Calculated properties

[PET-OMAD-S (machine-learned potential)] Ba3SnTe4 [Pm-3m]: elastic Debye temperature = 169.1 K
[PBEsol] Ca3BiBrCl2 [P4/mmm]: elastic Debye temperature = 249.1 K
[PBEsol] Ta2NbHfN4 [Pmm2]: elastic Debye temperature = 600.7 K
[PBEsol] NaCa2AsO [P4/mmm]: elastic Debye temperature = 467.3 K
[r2SCAN] CsLiHgTe2 [I-4m2]: elastic Debye temperature = 142.9 K
[PET-OMat-S (machine-learned potential)] La3Cu [Imm2]: elastic Debye temperature = 129.0 K
[r2SCAN] Sc2InGaN4 [Cmmm]: elastic Debye temperature = 685.8 K
[PBEsol] Mn4AuC2As [P-6m2]: elastic Debye temperature = 452.9 K